Simulation summary

Task: estimate the r2SCAN meta-GGA result for Y₂Pd₄AlGe₃ (P4̄m2).
Answer: interband ε2 (0.5 eV) 71, interband ε2 (0.75 eV) 38, interband ε2 (1 eV) 24, interband ε2 (1.25 eV) 18, interband ε2 (1.5 eV) 14 and interband ε2 (2 eV) 12